orthorhombic MgHfNiPd (space group Cmm2, orthorhombic) | HSE06 hybrid DFT | conventional cell volume (24 atoms) 397.1 Å³
hexagonal MoN (space group P6₃/mmc, hexagonal) | r2SCAN meta-GGA | unit cell volume 79.89 Å³ | number of atoms in the cell 8 | volume per atom 9.987 Å³
Ta4SnC2Se (space group P-6m2) | SevenNet-0 (machine-learned potential) | unit-cell volume (8 atoms) 122.5 Å³
Li6CdCl8 (space group Fm-3m) | MACE-MPA-0 (machine-learned potential) | volume of the unit cell (Z = 4) 1145 Å³ | volume per atom 19.08 Å³